Task: estimate the r2SCAN result for a Hf vacancy defect paired with Hf-site Ti in monoclinic HfO2 (#14) (remark: Ti_Hf–v_Hf(-4) may not be converged; Ti_Hf–v_Hf can rearrange into a lower defect).
Answer: minimum energy found with respect to the nearest pair for charge -4 and defect–defect distance 4.54 Å 0.53 eV